Computed values

| formula | symmetry | system | functional | remark | result |
|---|---|---|---|---|---|
| NaLiZnTe2 | No. 156 | - | DFT (LDA) | - | effective mass of electrons 0.10 m₀ |
| Cu3ZnAl2 | No. 123 | - | DFT-HSE06 | - | lowest zone-center optical phonon frequency (negative if imaginary) 105.6 cm-1 |
| InP0.875Sb0.125/Zn0.3125Mg0.6875Se on InP(110) | - | - | HSE06 + spin-orbit coupling | this method failed a lab check: barrier for electrons | conduction band step from InP0.875Sb0.125 to Zn0.3125Mg0.6875Se 0.576 eV |
| SnGe4 | R3m | -0.8% uniaxial strain along [0001] | DFT-PBEsol | without LO-TO splitting | maximum zone-center phonon frequency (no LO-TO splitting) 276 cm-1 |
| Zr2FeIr3Si4 | P-4m2 | - | r²SCAN + spin-orbit coupling | - | orbital magnetic moment of iron with spins along c 0.005 μB; Zr orbital moment for magnetization along the a axis -0.002 μB; Fe orbital moment for magnetization along the a axis 0.127 μB |
| Hf3Zr3NiBi2 | No. 189 | - | DFT-r2SCAN | - | plasma frequency ω_p 3.09 eV; root mean square (RMS) electron velocity on the Fermi surface 3.56 ×10⁵ m/s; ρ_0 × λ 18.8 ×10⁻¹⁶ Ω m²; lowest Drude plasma frequency 1.34 eV; ω_p,max 5.01 eV; product of resistivity and electron mean free path along the most favourable axis 7.24 ×10⁻¹⁶ Ω m² |
| BaLa8Ir5 | C2/m | - | DFT-r2SCAN | - | iridium 5d occupation number per atom 8.0; barycentre of the filled part of the Ir 5d band referenced to the Fermi energy -2.60 eV |
| BeHF | No. 24 | - | r²SCAN+D3(BJ)-ATM | - | theoretical E_gap 6.95 eV |
| Ce3CrN6 | Cmc21 | - | DFT-r2SCAN | - | ΔH_f -1.35 eV/atom |
| YHBrCl | P-6m2 | - | r²SCAN+rVV10 | - | effective mass of electrons 2.00 m₀ |
| stannite-type CZSiS | - | Si-on-Zn antisite defect (Si_Zn) | r²SCAN with HSE06 band edges | - | zero-phonon energy for electron capture at a centre of charge +1 1.40 eV; relaxation energy for electron capture in charge state +1 0.59 eV; average phonon energy for electron capture in charge state +1 35 meV; lower bound on the electron–phonon coupling strength (Huang–Rhys S) for electron capture at defect charge +1 16.8; classical electron capture barrier for charge state +1 0.28 eV; vertical emission energy for radiative electron capture by the +1 state 0.81 eV |
| film of ScSb (100) on hexagonal MoTe2 (0001) | - | - | r²SCAN+rVV10 | this method failed a lab check: work of separation | work of separation per unit area 0.33 J/m^2 |
| Sc2NiAs | No. 38 | - | PBEsol+DMFT | - | theoretical E_gap 0.00 eV |
| HfS (hafnium monosulfide) | No. 109 | - | DFT-r2SCAN | - | volume 17.1 Å^3/atom |
| Mg14CrVO16 | Pmmm | - | r²SCAN+U | - | second-order elastic constant C11 271 GPa; second-order elastic constant C12 111 GPa; second-order elastic constant C13 126 GPa; second-order elastic constant C22 332 GPa; second-order elastic constant C23 82.0 GPa; second-order elastic constant C33 267 GPa |
| Na2TlTiCl6 | No. 1 | - | r²SCAN+U+rVV10 | - | electron effective mass for density of states calculations 7.0 m₀; conduction band effective density of states N_c at 300 K 4.6e+20 cm⁻³; energy separation to the next conduction band of the same spin 0.01 eV; energy separation to the opposite-spin conduction band minimum 0.63 eV; effective hole mass 3.4 m₀; density of states effective mass of holes 2.3 m₀ |
| AgMg2InS4 | No. 121 | Zn-for-In substitution (Zn_In) | r²SCAN with HSE06 band edges | further charges may be stable | (+/−) defect level above the top of the valence band 0.58 eV; (+/−) defect level below the bottom of the conduction band 2.24 eV |
| Rh3Zn2Sn | No. 164 | - | DFT-r2SCAN | - | ⟨ε_2^inter⟩ (800–2500 nm) 20 |
| Li2Fe(AsO4)(CO3) | P21/m | - | r²SCAN+U | - | net magnetic moment μ 0.00 μ_B/atom |
| BiPt2O6 | No. 162 | - | DFT-r2SCAN | - | 450 nm reflectance 27 %; 550 nm reflectance 25 %; 633 nm reflectance 19 %; 650 nm reflectance 18 % |
| MnInAlS4 | No. 74 | - | DFT-HSE06 | - | theoretical direct gap E_g^dir 1.33 eV |
| Y2VO5 | No. 15 | - | r²SCAN+U | - | rms displacement of O along the a axis at 298 K 0.096 Å; O rms displacement from equilibrium along b, ⟨u_b²⟩^(1/2), at 298 K 0.100 Å; u_rms,∥c(O, 298 K) 0.101 Å |
| P42/mnm MnO2(101) on Pnnm RuP2(010), fit 2 | - | - | r²SCAN+rVV10 with HSE06 band edges | - | valence band step from RuP2 to MnO2 -0.267 eV; conduction band step from RuP2 to MnO2 0.462 eV |
| Zr4SiC2 | Cmcm | - | DFT-r2SCAN | - | ⟨ε_2^inter⟩ (800–2500 nm) 24 |
| HgCdSSe | No. 186 | at the lattice parameters of HgZnSSe | DFT-HSE06 | without LO-TO splitting | maximum zone-center phonon frequency (no LO-TO splitting) 325 cm-1 |
| K3PbCd2F9 | No. 164 | - | DFT-r2SCAN | - | mean Bader basin volume V_Bader of K 21.4 Å^3; mean Bader basin volume V_Bader of Pb 22.7 Å^3; mean Bader basin volume V_Bader of Cd 13.9 Å^3; mean Bader basin volume V_Bader of F 17.0 Å^3 |
| MgTl2O2 | No. 166 | - | rev-vdW-DF2 | - | reciprocal of the direction-averaged inverse hole effective mass 0.664 m₀; polycrystalline shear modulus in the Voigt-Reuss-Hill approximation 20.33 GPa; VRH Young's modulus 52.61 GPa; C11 122.3 GPa; C12 44.04 GPa |
| Mn3Co2Ni7 | Pmmm | at 4 GPa | DFT-r2SCAN | - | net magnetic moment μ 1.52 μ_B/atom |
| CsZnBiF6 | No. 149 | - | HISS | - | bulk modulus B 27 GPa |
| Sc4Ir2Zn | No. 166 | - | DFT-r2SCAN | - | scandium 3d occupation number per atom 1.9; barycentre of the filled part of the Sc 3d band referenced to the Fermi energy -2.13 eV; iridium 5d occupation number per atom 8.2; barycentre of the filled part of the Ir 5d band referenced to the Fermi energy -2.91 eV; zinc 3d occupation number per atom 9.9; barycentre of the filled part of the Zn 3d band referenced to the Fermi energy -7.46 eV |
| ZnAl2B28 | P1 | holes | r²SCAN + spin-orbit coupling | The undoped crystal's own electrons and holes change the coefficient by 10 μV/K or more up to 10¹⁹ per cm³ at 900 K, and the second set's often at heavier doping and lower temperature too. Those values hang on the gap, and on giving electrons and holes the same relaxation time. r2SCAN usually makes a gap too narrow. HSE06 gives these bands a gap of 1.27 eV | 300 K Seebeck coefficient when doped to 1e+18 carriers per cubic centimeter 576 μV K⁻¹; 300 K Seebeck coefficient when doped to 1e+19 carriers per cubic centimeter 378 μV K⁻¹; 300 K Seebeck coefficient when doped to 1e+20 carriers per cubic centimeter 188 μV K⁻¹; 300 K Seebeck coefficient when doped to 1e+21 carriers per cubic centimeter 50 μV K⁻¹ |
| film of Ag (111) on RbHoSe2 (10-14) | - | - | r²SCAN+rVV10 | this method failed a lab check: work of separation | work of separation per unit area 0.713 J/m^2 |